compound	symmetry	method	average nearest-neighbor distance around As (CN = 6) [Å]	average nearest-neighbor distance around P (CN = 6) [Å]
Sc6As2PSb2Bi	C2/m	r²SCAN	2.758	2.707